* AuSbO4 (I-4): DFT-PBEsol cell volume V 181.8 Å³, number of atoms in the cell 12, volume per atom 15.15 Å³
* Ge1 Mg38 O40 (#1): DFT-HSE06 cell volume V (Z = 1) 740.2 Å³
* O8 P2 Sn3 (#14): DFT-r2SCAN cell volume V (52 atoms) 899.6 Å³, volume per atom 17.30 Å³
* alpha-CsSO₂F: MACE-MPA-0 (machine-learned potential) cell volume V 503.0 Å³, number of formula units Z 4
* Cs4ZrTe4 (P-1): r2SCAN+rVV10 cell volume V 859.5 Å³, number of formula units Z 2
* intermetallic Sc₆Mg₂Zn (#139): DFT (LDA) cell volume V (18 atoms) 381.8 Å³, volume per atom 21.21 Å³
* Sr₂IrZnGe₆ (strontium iridium zinc germanide) (#99): DFT-r2SCAN cell volume V (10 atoms) 207.2 Å³
* monoclinic BaBiO₃ (#12): DFT-r2SCAN cell volume V 332.3 Å³, number of formula units Z 4
* intermetallic SrCe₄Rh₅ (#63): DFT-PBE cell volume V 920.4 Å³, number of atoms in the cell 40, volume per atom 23.01 Å³
* Zr₂N (zirconium nitride) (#164): PET-OMat-S (machine-learned potential) cell volume V (3 atoms) 49.28 Å³, volume per atom 16.43 Å³
* CdIn₂Se₄ (cadmium indium selenide) (#39): PET-MAD-S 1.6+D3(BJ) (machine-learned potential) cell volume V 799.5 Å³, number of formula units Z 4
* intermetallic CaPd₃ (#221): DFT-PBEsol cell volume V (Z = 1) 66.28 Å³